DFT results

compound  space group  theory  result
monoclinic VHf2S4Te2  No. 12  rVV10  cell volume V (18 atoms) 456.4 Å³
orthorhombic GaInB2P4  No. 38  HSE06  cell volume V 267.6 Å³; number of formula units Z 2
triclinic NiCoRu2Sr4Si4  No. 1  MACE-MPA-0 (machine-learned potential)  cell volume V 573.5 Å³; number of formula units Z 2; volume per atom 23.90 Å³
tetragonal MgPbSSe  No. 123  LDA  cell volume V (4 atoms) 91.10 Å³
Zr8Ge7WO32  I-4  HSE06  cell volume V 1007 Å³; number of atoms in the cell 96
tetragonal ZnGaCu  No. 129  r²SCAN+SOC  cell volume V (6 atoms) 93.16 Å³; volume per atom 15.53 Å³
orthorhombic TaZrCo4Si4  No. 65  HSE06  cell volume V (Z = 2) 253.8 Å³
tetragonal GaInTi2  No. 123  PET-OMAD-S (machine-learned potential)  cell volume V 67.13 Å³; number of formula units Z 1; volume per atom 16.78 Å³
GaAlTe2  R3m  HSE06+D3  cell volume V (hexagonal axes, 12 atoms) 346.9 Å³
rhombohedral InTlSe2  No. 166  r²SCAN+rVV10  cell volume V (hexagonal axes, 12 atoms) 320.2 Å³
monoclinic Ag4Mg2Ca3  No. 12  r2SCAN  cell volume V (18 atoms) 450.0 Å³
Pt14ZnGe  R3m  r2SCAN  cell volume V (hexagonal axes, Z = 3) 726.7 Å³
dolomite CaMgC2O6  R-3  HISS  cell volume V (hexagonal axes) 318.1 Å³; number of formula units Z 3
orthorhombic NTe2O7  No. 62  r²SCAN+rVV10  cell volume V 576.4 Å³; number of formula units Z 4
tetragonal Al8Tc4Ca  No. 139  r2SCAN  cell volume V (26 atoms) 421.2 Å³
trigonal Hf6N6TeS2  No. 162  AM05  cell volume V (Z = 1) 220.4 Å³
cubic AlK2NaF6  No. 225  r²SCAN+rVV10  cell volume V (40 atoms) 518.5 Å³; volume per atom 12.96 Å³
orthorhombic W3Ta  No. 71  HISS  cell volume V (Z = 2) 129.4 Å³
rhombohedral Fe3RuC4  No. 146  PET-OMAD-S (machine-learned potential)  cell volume V (hexagonal axes) 205.1 Å³; number of atoms in the cell 24
monoclinic ReVO6  No. 5  r2SCAN  cell volume V 203.2 Å³; number of atoms in the cell 16
Mg2Zn2TeS3  Cm  PBEsol  cell volume V 367.4 Å³; number of atoms in the cell 16
orthorhombic Ti2ZrPb3O9  No. 25  r²SCAN+U  cell volume V 204.3 Å³; number of atoms in the cell 15; volume per atom 13.62 Å³
ε-Ag3Sn  Pmmn  PBE  cell volume V (Z = 2) 155.4 Å³
RuCuAl4  P4/nmm  PBE  cell volume V 199.0 Å³; number of atoms in the cell 12; volume per atom 16.58 Å³